compound & space group & theory & remark & result \\
\hline
tetragonal BaAg7Au8F32 (barium silver gold fluoride) & #97 & PBE0 & - & unit cell volume 1547 Å³; number of formula units Z 2; volume per atom 16.11 Å³ \\
tetragonal Li2MoO4 (lithium molybdenum oxide) & #122 & r²SCAN & - & volume of the conventional unit cell 348.3 Å³; number of atoms in the cell 28 \\
Ti4CO & I41md & r²SCAN & - & unit cell volume (24 atoms) 302.4 Å³ \\
hexagonal Sc3Hf3MnTe2 (scandium hafnium manganese telluride) & #189 & r2SCAN+rVV10 & doubtful & cell volume (9 atoms) 193.7 Å³; volume per atom 21.52 Å³ \\
rhombohedral Pt2Ag3 intermetallic & #166 & r²SCAN & - & cell volume V (hexagonal axes, 15 atoms) 242.9 Å³ \\
monoclinic Ba4CuAu intermetallic & #10 & r2SCAN+rVV10 & - & volume of the conventional unit cell (Z = 1) 239.9 Å³ \\
cubic perovskite YAlO3 & Pm-3m & WC & - & conventional cell volume 49.92 Å³; number of atoms in the cell 5 \\
FeNi2 & Cmmm & PBE & - & cell volume V (12 atoms) 134.3 Å³ \\